Q: What does rev-vdW-DF2 give for rhombohedral PtTe [R-3m, rhombohedral]?
A: The unit-cell volume (hexagonal axes, 12 atoms) is 277.9 Å³ and the volume per atom is 23.16 Å³.

Task: estimate the PBEsol result for hexagonal Pt2Ge [P6_3/mmc, hexagonal].
Answer: unit-cell volume (6 atoms) 91.84 Å³

Q: What does r2SCAN give for rhombohedral V8Ga4B3C [R3m, rhombohedral]?
A: The unit-cell volume (hexagonal axes) is 586.3 Å³ and the number of formula units Z is 3.

Q: What does SevenNet-l3i5 (machine-learned potential) give for tetragonal TaSbS5 [I4mm, tetragonal]?
A: The unit-cell volume (14 atoms) is 528.7 Å³.

Q: What does r2SCAN give for rhombohedral Ag8In3Bi [R3m, rhombohedral]?
A: The unit-cell volume (hexagonal axes, Z = 3) is 735.4 Å³.

Q: What does r2SCAN give for trigonal Zr2TiO6 [P321, trigonal]?
A: The unit-cell volume is 318.3 Å³, the number of atoms in the cell is 27 and the volume per atom is 11.79 Å³.

Q: What does PBEsol give for LiAgCu2Se2 [P4/nmm]?
A: The unit-cell volume (12 atoms) is 194.5 Å³.

Task: estimate the r2SCAN result for fluorite-type LaH2 [Fm-3m, cubic].
Answer: unit-cell volume (12 atoms) 181.8 Å³

Q: What does HSE06 give for GaAl2B2As5 [R3m]?
A: The unit-cell volume (hexagonal axes) is 571.1 Å³, the number of formula units Z is 3 and the volume per atom is 19.04 Å³.

Task: estimate the r²SCAN+rVV10 result for In2Se [P-3m1].
Answer: unit-cell volume 79.98 Å³, number of formula units Z 1 and volume per atom 26.66 Å³

Task: estimate the r²SCAN+rVV10 result for Na3CaY3Te7 [R3m].
Answer: unit-cell volume (hexagonal axes, 42 atoms) 1320 Å³ and volume per atom 31.43 Å³

Task: estimate the PBE result for trigonal V2C [P-3m1, trigonal].
Answer: unit-cell volume 32.97 Å³, number of atoms in the cell 3 and volume per atom 10.99 Å³

Q: What does r²SCAN+SOC give for cubic SrPdAg4 [F-43m, cubic]?
A: The unit-cell volume (Z = 4) is 482.1 Å³ and the volume per atom is 20.09 Å³.

Q: What does r²SCAN+rVV10 give for CsRbCu4F12 [Pmn21]?
A: The unit-cell volume is 510.8 Å³, the number of formula units Z is 2 and the volume per atom is 14.19 Å³.

Task: estimate the PBEsol result for orthorhombic Ba2ScBiHf2O9 [Cmmm, orthorhombic].
Answer: unit-cell volume (Z = 2) 417.4 Å³

Task: estimate the PBEsol+D3(BJ) result for CuPt-type In0.5Al0.5P.
Answer: unit-cell volume (hexagonal axes, 12 atoms) 270.8 Å³ and volume per atom 22.57 Å³

Task: estimate the r2SCAN result for Ti6Sn2N [P-3m1].
Answer: unit-cell volume (Z = 1) 145.4 Å³ and volume per atom 16.16 Å³

Q: What does B3LYP give for rutile FeF2 [P42/mnm]?
A: The unit-cell volume (6 atoms) is 75.24 Å³.

Q: What does r2SCAN give for Zn4V2O9 [P21]?
A: The unit-cell volume (60 atoms) is 721.8 Å³.

Task: estimate the r²SCAN+rVV10 result for C8H14N4S [P-1].
Answer: unit-cell volume (Z = 2) 479.5 Å³

Task: estimate the r2SCAN result for orthorhombic VOsBe [Pnma, orthorhombic].
Answer: unit-cell volume 143.6 Å³ and number of formula units Z 4

Task: estimate the r²SCAN+rVV10 result for hexagonal Mo4ZnGaC2 [P-6m2, hexagonal].
Answer: unit-cell volume (Z = 1) 104.7 Å³

Task: estimate the PBEsol result for orthorhombic Nb3MoRu [Cmcm, orthorhombic].
Answer: unit-cell volume (Z = 4) 323.9 Å³

Task: estimate the MACE-MPA-0 (machine-learned potential) result for Cu2CdSn [P-6m2].
Answer: unit-cell volume 76.93 Å³ and number of formula units Z 1